tetragonal CuMnSe4SnZn (space group I-4)
functional: r2SCAN+rVV10
magnetization M: 0.00 μB per atom

BeNiScO4 (space group Pnma)
functional: r2SCAN+U
remark: the magnetic order is undecided
magnetization M: 0.14 μB per atom

CaAgTlIn (space group Pnma)
functional: r2SCAN meta-GGA
magnetization M: 0.00 μB per atom

V2Al5Fe (space group Cmmm), at 2.5 GPa
functional: DFT (PBEsol)
magnetization M: 0.54 μB per atom

rhombohedral K6PuBr8 (potassium plutonium bromide) (space group R-3)
functional: r2SCAN+rVV10
magnetization M: 0.40 μB per atom

FeIn2GaO6 (space group Pmma)
functional: r2SCAN+U+rVV10
magnetization M: 0.00 μB per atom

rhombohedral intermetallic Zr2VRe (space group R-3m)
functional: LDA (VWN)
magnetization M: 0.00 μB per atom

RbReCl6 (space group R-3)
functional: r2SCAN+rVV10
magnetization M: 0.25 μB per atom

Tb2Au2In (space group P4/mbm)
functional: r2SCAN meta-GGA
remark: 4f moments left out
magnetization M: 0.00 μB per atom

orthorhombic intermetallic Mn2NiPd6 (space group Fmmm)
functional: r2SCAN meta-GGA
magnetization M: 0.00 μB per atom

tetragonal AgBSe4Zn2 (space group I-42m)
functional: r2SCAN meta-GGA
magnetization M: 0.00 μB per atom

tetragonal TlCuTe (thallium copper telluride) (space group P4/nmm)
functional: r2SCAN+rVV10
magnetization M: 0.00 μB per atom

orthorhombic intermetallic MnFePtNi5 (space group Amm2), +3% uniaxial deformation along [100]
functional: DFT (PBEsol)
magnetization M: 1.21 μB per atom

orthorhombic intermetallic Co2NiGa (space group Cmcm)
functional: r2SCAN meta-GGA
magnetization M: 0.00 μB per atom

rhombohedral O12Ra3SrV2W2 (space group R-3)
functional: r2SCANh
magnetization M: 0.00 μB per atom

BaVI4 (space group P2/m), spins up-up-down
functional: rev-vdW-DF2
magnetization M: 0.17 μB per atom

orthorhombic NpO6RbSb (space group Imma)
functional: r2SCAN+U
magnetization M: 0.00 μB per atom

trigonal Ce2PuO6 (cerium plutonium oxide) (space group P-3m1)
functional: r2SCAN meta-GGA
magnetization M: 0.44 μB per atom

ScCoIr2B (space group P4/mmm)
functional: r2SCAN meta-GGA
magnetization M: 0.30 μB per atom

LaTe (space group P-6m2)
functional: r2SCAN meta-GGA
remark: the magnetic order is undecided
magnetization M: 0.45 μB per atom

tetragonal EuVO4 (europium vanadium oxide) (space group I4_1/amd)
functional: HSEsol
magnetization M: 1.00 μB per atom

tetragonal CaBiCr2O8 (calcium bismuth chromium oxide) (space group I-4m2)
functional: r2SCAN meta-GGA
magnetization M: 0.08 μB per atom

orthorhombic intermetallic FePtPdNi (space group Pmm2)
functional: AM05
magnetization M: 1.13 μB per atom

tetragonal intermetallic Co3Ga2 (space group I4/mmm)
functional: r2SCAN meta-GGA
remark: the magnetic order is undecided
magnetization M: 0.56 μB per atom